| formula | space group | system | functional | remark | result |
|---|---|---|---|---|---|
| gallium antimonate | Cmmm | temperature: 300 | r²SCAN | - | maximum directional lattice thermal conductivity at 300 K from the Boltzmann transport equation with r2SCAN 44.62 W/m·K; Tr(κL)/3 of the isotopically pure material at 300 K (BTE, r2SCAN functional) 33.53 W/m·K; relative weight of four-phonon processes in the scattering of heat-conducting phonons at 300 K (r2SCAN Boltzmann transport) 4.1 %; phonon mean free path at 50% cumulative lattice thermal conductivity at 300 K (BTE, r2SCAN) 60.5 nm; lattice thermal conductivity along the a axis at 300 K from the Boltzmann transport equation with r2SCAN 18.87 W/m·K; BTE-calculated b-direction phonon thermal conductivity κph at 300 K in r2SCAN 35.82 W/m·K |
| BeBON | R3m | temperature: 300 | r²SCAN | - | maximum directional lattice thermal conductivity at 300 K from the Boltzmann transport equation with r2SCAN 469.86 W/m·K; Tr(κL)/3 of the isotopically pure material at 300 K (BTE, r2SCAN functional) 464.14 W/m·K; relative weight of four-phonon processes in the scattering of heat-conducting phonons at 300 K (r2SCAN Boltzmann transport) 3.6 %; phonon mean free path at 50% cumulative lattice thermal conductivity at 300 K (BTE, r2SCAN) 144.9 nm; lattice thermal conductivity along the a axis at 300 K from the Boltzmann transport equation with r2SCAN 469.86 W/m·K; BTE-calculated b-direction phonon thermal conductivity κph at 300 K in r2SCAN 469.86 W/m·K |
| KLaTe2 | R-3m | - | r2SCAN+rVV10 | - | maximum directional lattice thermal conductivity at 300 K from the Boltzmann transport equation with r2SCAN 3.58 W/m·K |
| Al2Te3 | Cc | - | r²SCAN | - | maximum directional lattice thermal conductivity at 300 K from the Boltzmann transport equation with r2SCAN 4.26 W/m·K |
| CdCa₃O₄ | Imm2 | - | r²SCAN | - | maximum directional lattice thermal conductivity at 300 K from the Boltzmann transport equation with r2SCAN 18.53 W/m·K |
| Cs3KSnO4 | P21/c | temperature: 300 | r²SCAN | - | maximum directional lattice thermal conductivity at 300 K from the Boltzmann transport equation with r2SCAN 0.64 W/m·K; Tr(κL)/3 of the isotopically pure material at 300 K (BTE, r2SCAN functional) 0.61 W/m·K; relative weight of four-phonon processes in the scattering of heat-conducting phonons at 300 K (r2SCAN Boltzmann transport) 14.0 %; phonon mean free path at 50% cumulative lattice thermal conductivity at 300 K (BTE, r2SCAN) 12.9 nm; lattice thermal conductivity along the a axis at 300 K from the Boltzmann transport equation with r2SCAN 0.57 W/m·K; BTE-calculated b-direction phonon thermal conductivity κph at 300 K in r2SCAN 0.62 W/m·K |
| diprotactinium pentoxide | R-3m | temperature: 300 | r²SCAN | - | maximum directional lattice thermal conductivity at 300 K from the Boltzmann transport equation with r2SCAN 7.90 W/m·K; Tr(κL)/3 of the isotopically pure material at 300 K (BTE, r2SCAN functional) 7.58 W/m·K; relative weight of four-phonon processes in the scattering of heat-conducting phonons at 300 K (r2SCAN Boltzmann transport) 4.9 %; phonon mean free path at 50% cumulative lattice thermal conductivity at 300 K (BTE, r2SCAN) 17.7 nm; lattice thermal conductivity along the a axis at 300 K from the Boltzmann transport equation with r2SCAN 7.90 W/m·K; BTE-calculated b-direction phonon thermal conductivity κph at 300 K in r2SCAN 7.90 W/m·K |
| GeSeS | I2₁2₁2₁ | temperature: 300 | r2SCAN+rVV10 | - | maximum directional lattice thermal conductivity at 300 K from the Boltzmann transport equation with r2SCAN 5.54 W/m·K; Tr(κL)/3 of the isotopically pure material at 300 K (BTE, r2SCAN functional) 4.34 W/m·K; relative weight of four-phonon processes in the scattering of heat-conducting phonons at 300 K (r2SCAN Boltzmann transport) 14.3 %; phonon mean free path at 50% cumulative lattice thermal conductivity at 300 K (BTE, r2SCAN) 28.3 nm; lattice thermal conductivity along the a axis at 300 K from the Boltzmann transport equation with r2SCAN 3.43 W/m·K; BTE-calculated b-direction phonon thermal conductivity κph at 300 K in r2SCAN 3.65 W/m·K |
| Cr₇Rb₆Te₁₀ | Amm2 | temperature: 300 | r²SCAN | without scattering by spins | maximum directional lattice thermal conductivity at 300 K from the Boltzmann transport equation with r2SCAN 0.34 W/m·K; Tr(κL)/3 of the isotopically pure material at 300 K (BTE, r2SCAN functional) 0.29 W/m·K; lattice thermal conductivity along the a axis at 300 K from the Boltzmann transport equation with r2SCAN 0.32 W/m·K; BTE-calculated b-direction phonon thermal conductivity κph at 300 K in r2SCAN 0.19 W/m·K; lattice thermal conductivity along [001] at 300 K obtained by solving the BTE with r2SCAN force constants 0.34 W/m·K |
| chalcopyrite magnesium silicon arsenide | I-42d | temperature: 300 | r2SCAN+rVV10 | - | maximum directional lattice thermal conductivity at 300 K from the Boltzmann transport equation with r2SCAN 19.88 W/m·K; Tr(κL)/3 of the isotopically pure material at 300 K (BTE, r2SCAN functional) 19.95 W/m·K; relative weight of four-phonon processes in the scattering of heat-conducting phonons at 300 K (r2SCAN Boltzmann transport) 10.9 %; phonon mean free path at 50% cumulative lattice thermal conductivity at 300 K (BTE, r2SCAN) 217.2 nm; lattice thermal conductivity along the a axis at 300 K from the Boltzmann transport equation with r2SCAN 19.66 W/m·K; BTE-calculated b-direction phonon thermal conductivity κph at 300 K in r2SCAN 19.66 W/m·K |